First-principles data

PBEsol+DMFT run on trigonal PdCu₂ (space group P-3m1, #164) finished: electronic heat capacity coefficient γ = 2.265 mJ/(mol K²)
PBEsol+DMFT run on rhombohedral NbCo₃NiAg (space group R3m, #160) finished: electronic heat capacity coefficient γ = 34.902 mJ/(mol K²)
PBEsol+DMFT run on tetragonal Ti₂Ag (100) surface (space group I4/mmm, #139), 4.4 Å thin film finished: electronic heat capacity coefficient γ = 18.666 mJ/(mol K²)
PBEsol+DMFT run on orthorhombic SrRh₂B₂ (010) surface (space group Fddd, #70), 7.0 Å thin film finished: electronic heat capacity coefficient γ = 4.605 mJ/(mol K²)
PBEsol+DMFT run on TiO (space group P-62m), +4.5% biaxial strain in the (0001) plane finished: electronic heat capacity coefficient γ = 0.816 mJ/(mol K²)
PBEsol+DMFT run on cubic NbO (niobium monoxide) (space group Pm-3m, #221) finished: electronic heat capacity coefficient γ = 2.642 mJ/(mol K²); vs experimental value: Sommerfeld coefficient 2.48 mJ/(mol K²) (ordered defect NaCl)
PBEsol+DMFT run on rhombohedral V₂Se₃ (space group R-3c, #167) (remark: not the ground state) finished: electronic heat capacity coefficient γ = 23.085 mJ/(mol K²)
PBEsol+DMFT run on hexagonal SrNiPdSi (space group P-6m2, #187) finished: electronic heat capacity coefficient γ = 6.348 mJ/(mol K²)
PBEsol+DMFT run on tetragonal FeO₂ (iron dioxide) (space group P4₂nm, #102), ε_[100] = +1.6%, uniaxial finished: electronic heat capacity coefficient γ = 60.21 mJ/(mol K²)
PBEsol+DMFT run on tetragonal TiCu₈ (space group I4/mmm, #139) finished: electronic heat capacity coefficient γ = 19.656 mJ/(mol K²)
PBEsol+DMFT run on TiWCr2N2 (space group P4mm), (110) surface, 4.1 Å film finished: electronic heat capacity coefficient γ = 12.906 mJ/(mol K²)
PBEsol+DMFT run on tetragonal La₂PdPtGe₂N₂ (space group P-4m2, #115) finished: electronic heat capacity coefficient γ = 6.832 mJ/(mol K²)
PBEsol+DMFT run on Ti2CN (space group Cmc21) finished: electronic heat capacity coefficient γ = 7.136 mJ/(mol K²)
PBEsol+DMFT run on 1T-niobium ditelluride (NbTe2) finished: electronic heat capacity coefficient γ = 5.535 mJ/(mol K²); vs experimental value: NbTe2 (C2/m): Sommerfeld coefficient 3 mJ/(mol K²)
PBEsol+DMFT run on tetragonal CrIr₄Rh₂Pd (space group P-4m2, #115) finished: electronic heat capacity coefficient γ = 23.040 mJ/(mol K²)
PBEsol+DMFT run on D019 Fe₃Ga, biaxial ε∥ = -1.5%, (0001) plane finished: electronic heat capacity coefficient γ = 76.24 mJ/(mol K²)
PBEsol+DMFT run on rhombohedral Co₂Cu₃Al₂ (11-20) surface (space group R3m, #160), 3.9 Å thin film finished: electronic heat capacity coefficient γ = 85.47 mJ/(mol K²)
PBEsol+DMFT run on monoclinic TaNb₂S₃Se₃ (space group Cm, #8) finished: electronic heat capacity coefficient γ = 20.925 mJ/(mol K²)
PBEsol+DMFT run on Ti₂In₅, thin (100)-oriented layer, thickness ≈ 10 Å finished: electronic heat capacity coefficient γ = 21.616 mJ/(mol K²)
PBEsol+DMFT run on monoclinic NiVO₄ (space group C2/m, #12) finished: electronic heat capacity coefficient γ = 18.564 mJ/(mol K²)
PBEsol+DMFT run on tetragonal Pt₄NiCd (space group P4/mmm, #123) finished: electronic heat capacity coefficient γ = 29.256 mJ/(mol K²)
PBEsol+DMFT run on Hf2TaNbS4Se4 (space group C2/m) finished: electronic heat capacity coefficient γ = 13.16 mJ/(mol K²)
PBEsol+DMFT run on tetragonal Co₂Fe (space group I4/mcm, #140) finished: electronic heat capacity coefficient γ = 72.30 mJ/(mol K²)
PBEsol+DMFT run on trigonal RuIr₂Co₂ (10-10) surface (space group P-3m1, #164), 4.6 Å thin film finished: electronic heat capacity coefficient γ = 80.10 mJ/(mol K²)